Calculated properties

Cr₂MnRu [P4mm] by DFT (r2SCAN) → unit cell volume 53.76 Å³, number of formula units Z 1, volume per atom 13.44 Å³
InGa2P3 [P3m1] by DFT-LDA → volume of the unit cell (Z = 2) 256.7 Å³
LuSeF [Cmcm] by DFT (r2SCAN) → unit cell volume 246.3 Å³, number of formula units Z 4
B8NAs4Sb3 [P3m1] by DFT (PBEsol) → volume of the unit cell 229.7 Å³, number of formula units Z 1
Cs₂RuF₂Br₄ [I4/mmm] by hybrid DFT (HSE06) → cell volume V 615.5 Å³, number of formula units Z 2
Ag₃VO₄ [I4̄2m] by r2SCAN+rVV10 → volume of the conventional unit cell (Z = 2) 238.2 Å³, volume per atom 14.89 Å³
B2 RhAl by DFT (r2SCAN) → unit cell volume (Z = 1) 26.45 Å³
Hf₂CN [R3m] by DFT (r2SCAN) → conventional cell volume (hexagonal axes, Z = 3) 182.0 Å³
Mg₃Pd₃As₄ [P4̄3m] by DFT (PBEsol) → unit cell volume (Z = 1) 208.5 Å³
ordered Ta₀.₅Nb₀.₅N [Pc] by DFT (r2SCAN) → unit cell volume (8 atoms) 86.75 Å³
β-InCl [Cmcm] by r2SCAN+rVV10 → unit cell volume 254.6 Å³, number of atoms in the cell 8, volume per atom 31.83 Å³
AgBiTe₂ [Fdd2] by r2SCAN+D4 → volume of the conventional unit cell 966.1 Å³, number of formula units Z 8, volume per atom 30.19 Å³
WMoN3F3 [Cm] by DFT (PBE) → volume of the conventional unit cell 253.6 Å³, number of atoms in the cell 16
monoclinic NiTi by DFT (PBEsol) → unit cell volume 53.09 Å³, number of atoms in the cell 4, volume per atom 13.27 Å³
Hf₄NbC₅ [I4/m] by DFT (r2SCAN) → unit cell volume (Z = 2) 244.0 Å³
Au₂PdIn [P4/mmm] by PET-MAD-S 1.6 (machine-learned potential) → unit-cell volume (4 atoms) 70.08 Å³
ordered CdTe₀.₇₅Se₀.₂₅ [I4̄2m] by hybrid DFT (HSE06) → unit-cell volume (16 atoms) 540.2 Å³, volume per atom 33.76 Å³
TaWMo2As4 [P-6m2] by DFT (PBE) → unit cell volume 168.2 Å³, number of formula units Z 1, volume per atom 21.02 Å³
CaLaAlO₄ [I4mm] by DFT (r2SCAN) → volume of the conventional unit cell (Z = 2) 169.1 Å³
Cd8ZnHg3S2Se10 [P1] by PET-OMat-S+D3(BJ) (machine-learned potential) → volume of the conventional unit cell (24 atoms) 666.2 Å³
Nb3WC4 [Pm-3m] by MACE-MPA-0 (machine-learned potential) → unit cell volume (8 atoms) 89.32 Å³, volume per atom 11.16 Å³
SiGeO₄ [I4₁md] by DFT-LDA → cell volume 204.4 Å³, number of formula units Z 4
cubic Mg₂Sn by LAK → cell volume (12 atoms) 317.6 Å³, volume per atom 26.47 Å³
Cd₂PbGeO₆ [R3] by DFT (PBEsol) → unit cell volume (hexagonal axes) 361.8 Å³, number of formula units Z 3